{"compound": "Ba2ScGaSe5", "space_group": "Cmc21, No. 36", "system": "at 600 K", "method": "r2SCAN+rVV10", "frequency below which heat is carried in 100 nm grains (50%) [cm-1]": 43, "frequency below which heat is carried in 100 nm grains (90%) [cm-1]": 124}
{"compound": "Ag2MgSiS4", "space_group": "I-4", "system": "at 300 K", "method": "r2SCAN", "frequency below which heat is carried in 100 nm grains (50%) [cm-1]": 41, "frequency below which heat is carried in 100 nm grains (90%) [cm-1]": 238}
{"compound": "MgMnInO4", "space_group": "P4122, No. 91", "system": "at 300 K", "method": "r2SCAN+U", "frequency below which heat is carried in 100 nm grains (50%) [cm-1]": 88, "frequency below which heat is carried in 100 nm grains (90%) [cm-1]": 229}
{"compound": "IrTe6Cl3", "space_group": "R-3c, No. 167", "system": "at 300 K", "method": "r2SCAN+rVV10", "frequency below which heat is carried in 100 nm grains (50%) [cm-1]": 38, "frequency below which heat is carried in 100 nm grains (90%) [cm-1]": 96}